Simulation summary

CdGa₄Sb₄Se in R3m, No. 160, T = 600 K
functional: r2SCAN+rVV10
κph: 4.6 W/m-K
lattice thermal conductivity without isotope scattering: 4.6 W/m-K
phonon thermal conductivity for a grain size of 100 nm: 2.8 W/m-K
lattice thermal diffusivity: 3.2 mm²/s
isochoric volumetric heat capacity: 1.44 MJ/(m³ K)
heat-capacity-weighted anharmonic phonon linewidth as a percentage of frequency: 2.3

Gd₁₁Y₅O₂₄ in C2, No. 5, T = 600 K
functional: r²SCAN
κph: 4.8 W/m-K
lattice thermal conductivity without isotope scattering: 4.8 W/m-K
phonon thermal conductivity for a grain size of 100 nm: 3.1 W/m-K
lattice thermal diffusivity: 1.9 mm²/s
isochoric volumetric heat capacity: 2.54 MJ/(m³ K)
heat-capacity-weighted anharmonic phonon linewidth as a percentage of frequency: 3.3

CsBaPS₄ in Pnma, No. 62, T = 300 K
functional: r2SCAN+rVV10
κph: 0.58 W/m-K
lattice thermal conductivity without isotope scattering: 0.58 W/m-K
phonon thermal conductivity for a grain size of 100 nm: 0.50 W/m-K
lattice thermal diffusivity: 0.44 mm²/s
isochoric volumetric heat capacity: 1.30 MJ/(m³ K)
heat-capacity-weighted anharmonic phonon linewidth as a percentage of frequency: 4.2

Sr₄Mn₃O₈Cl₂ in I4/mmm, No. 139, T = 300 K
functional: r2SCAN+U+rVV10
phononic part of the thermal conductivity for heat flow along the crystallographic a axis: 7.0 W/m-K
b-axis lattice thermal conductivity: 7.0 W/m-K
κph ∥ c: 1.6 W/m-K

ordered Sr₀.₅Ca₀.₅Y₂S₄ in R3m, No. 160, T = 300 K
functional: r2SCAN+rVV10
phononic part of the thermal conductivity for heat flow along the crystallographic a axis: 4.0 W/m-K
b-axis lattice thermal conductivity: 4.0 W/m-K
κph ∥ c: 4.2 W/m-K

Mn₂GaCr₃Se₈ in R3̄m, No. 166, T = 600 K
functional: r²SCAN
phononic part of the thermal conductivity for heat flow along the crystallographic a axis: 3.5 W/m-K
b-axis lattice thermal conductivity: 3.5 W/m-K
κph ∥ c: 3.1 W/m-K

CrTiVSe₄ in Cm, No. 8, T = 600 K
functional: r²SCAN
phononic part of the thermal conductivity for heat flow along the crystallographic a axis: 2.5 W/m-K
b-axis lattice thermal conductivity: 3.5 W/m-K
κph ∥ c: 2.8 W/m-K

CaFe2O4-type BaGd₂O₄, T = 300 K
functional: r²SCAN
κph: 4.5 W/m-K
lattice thermal conductivity without isotope scattering: 4.6 W/m-K
phonon thermal conductivity for a grain size of 100 nm: 3.2 W/m-K
lattice thermal diffusivity: 2.0 mm²/s
isochoric volumetric heat capacity: 2.22 MJ/(m³ K)
heat-capacity-weighted anharmonic phonon linewidth as a percentage of frequency: 2.6

Gd₃AlCrS₇ in P1, No. 1, T = 300 K
functional: r²SCAN
κph: 1.2 W/m-K
lattice thermal conductivity without isotope scattering: 1.2 W/m-K
phonon thermal conductivity for a grain size of 100 nm: 0.91 W/m-K
lattice thermal diffusivity: 0.68 mm²/s
isochoric volumetric heat capacity: 1.78 MJ/(m³ K)
heat-capacity-weighted anharmonic phonon linewidth as a percentage of frequency: 3.1

Hf₂FePtBi₂ in I4̄2d, No. 122, T = 600 K
functional: r²SCAN
phononic part of the thermal conductivity for heat flow along the crystallographic a axis: 3.5 W/m-K
b-axis lattice thermal conductivity: 3.5 W/m-K
κph ∥ c: 3.2 W/m-K

RbFeS₂ in C2/c, No. 15, T = 300 K
functional: r2SCAN+rVV10
κph: 2.0 W/m-K
lattice thermal conductivity without isotope scattering: 2.1 W/m-K
phonon thermal conductivity for a grain size of 100 nm: 1.8 W/m-K
lattice thermal diffusivity: 1.4 mm²/s
isochoric volumetric heat capacity: 1.46 MJ/(m³ K)
heat-capacity-weighted anharmonic phonon linewidth as a percentage of frequency: 2.7

InTaO4 in Pnc2, at 300 K
functional: r²SCAN
κph: 11 W/m-K
lattice thermal conductivity without isotope scattering: 11 W/m-K
phonon thermal conductivity for a grain size of 100 nm: 6.3 W/m-K
lattice thermal diffusivity: 4.1 mm²/s
isochoric volumetric heat capacity: 2.60 MJ/(m³ K)
heat-capacity-weighted anharmonic phonon linewidth as a percentage of frequency: 1.5

PtSi₃P₂ in P1, No. 1, T = 600 K
functional: r²SCAN
κph: 13 W/m-K
lattice thermal conductivity without isotope scattering: 13 W/m-K
phonon thermal conductivity for a grain size of 100 nm: 5.3 W/m-K
lattice thermal diffusivity: 5.5 mm²/s
isochoric volumetric heat capacity: 2.29 MJ/(m³ K)
heat-capacity-weighted anharmonic phonon linewidth as a percentage of frequency: 0.84

Ba₃Er₂Cu₂PtO₁₀ in C2/m, No. 12, T = 600 K
functional: r²SCAN
κph: 2.1 W/m-K
lattice thermal conductivity without isotope scattering: 2.1 W/m-K
phonon thermal conductivity for a grain size of 100 nm: 1.7 W/m-K
lattice thermal diffusivity: 0.76 mm²/s
isochoric volumetric heat capacity: 2.77 MJ/(m³ K)
heat-capacity-weighted anharmonic phonon linewidth as a percentage of frequency: 4.9

La₂ZnS₄ in Pnma, No. 62, T = 300 K
functional: r2SCAN+rVV10
κph: 2.2 W/m-K
lattice thermal conductivity without isotope scattering: 2.2 W/m-K
phonon thermal conductivity for a grain size of 100 nm: 1.4 W/m-K
lattice thermal diffusivity: 1.5 mm²/s
isochoric volumetric heat capacity: 1.42 MJ/(m³ K)
heat-capacity-weighted anharmonic phonon linewidth as a percentage of frequency: 2.3

Na₂CoSe₂ in Ibam, No. 72, T = 300 K
functional: r²SCAN
phononic part of the thermal conductivity for heat flow along the crystallographic a axis: 1.5 W/m-K
b-axis lattice thermal conductivity: 1.0 W/m-K
κph ∥ c: 1.4 W/m-K

CaTe₂O₅ in Pbcn, No. 60, T = 300 K
functional: r²SCAN
phononic part of the thermal conductivity for heat flow along the crystallographic a axis: 1.6 W/m-K
b-axis lattice thermal conductivity: 0.94 W/m-K
κph ∥ c: 1.4 W/m-K

MnSn₂(BO₃)₂ in C2/m, No. 12, T = 600 K
functional: r2SCAN+U+rVV10
b-axis lattice thermal conductivity: 2.2 W/m-K

BaSr₂AlO₄F in I4/mcm, No. 140, T = 300 K
functional: r²SCAN
phononic part of the thermal conductivity for heat flow along the crystallographic a axis: 3.4 W/m-K
b-axis lattice thermal conductivity: 3.4 W/m-K
κph ∥ c: 3.5 W/m-K

ZnInMoO₄ in Imma, No. 74, T = 600 K
functional: r2SCAN+U
κph: 9.7 W/m-K
lattice thermal conductivity without isotope scattering: 9.8 W/m-K
phonon thermal conductivity for a grain size of 100 nm: 5.3 W/m-K
lattice thermal diffusivity: 3.1 mm²/s
isochoric volumetric heat capacity: 3.14 MJ/(m³ K)
heat-capacity-weighted anharmonic phonon linewidth as a percentage of frequency: 2.3

Ga₂Al₄O₉ in P3̄c1, No. 165, T = 300 K
functional: r²SCAN
phononic part of the thermal conductivity for heat flow along the crystallographic a axis: 15 W/m-K
b-axis lattice thermal conductivity: 15 W/m-K
κph ∥ c: 18 W/m-K

Cs₂PtI₆ in Fm3̄m, No. 225, T = 300 K
functional: r2SCAN+rVV10
κph: 0.33 W/m-K
lattice thermal conductivity without isotope scattering: 0.33 W/m-K
phonon thermal conductivity for a grain size of 100 nm: 0.28 W/m-K
lattice thermal diffusivity: 0.32 mm²/s
isochoric volumetric heat capacity: 1.01 MJ/(m³ K)
heat-capacity-weighted anharmonic phonon linewidth as a percentage of frequency: 6.3

beta-GaS in P63/mmc, at 600 K
functional: r2SCAN+rVV10
phononic part of the thermal conductivity for heat flow along the crystallographic a axis: 18 W/m-K
b-axis lattice thermal conductivity: 18 W/m-K
κph ∥ c: 1.4 W/m-K

Gd₂Si₂O₇ in P2₁/c, No. 14, T = 600 K
functional: r²SCAN
phononic part of the thermal conductivity for heat flow along the crystallographic a axis: 2.2 W/m-K
b-axis lattice thermal conductivity: 2.2 W/m-K
κph ∥ c: 2.4 W/m-K